Simulation summary

formula & space group & theory & strongest infrared line [cm-1] & strongest infrared line's intensity [km/mol] & total infrared intensity [km/mol] & highest polar longitudinal frequency [cm-1] \\
\hline
KHo(CO₃)₂ & C2/c & DFT-r2SCAN & 1537 & 2656 & 7999 & 1660 \\
MgSb & Pbca & r2SCAN+rVV10 and r2SCAN & 212 & 187 & 666 & 286 \\
Ba₃SrSb₂O₉ & P1̄ & DFT-r2SCAN & 501 & 819 & 9225 & 742 \\
cesium chromium trichloride (CsCrCl₃) & C2/c & r2SCAN+U+rVV10 and HSE06 & 302 & 134 & 535 & 332 \\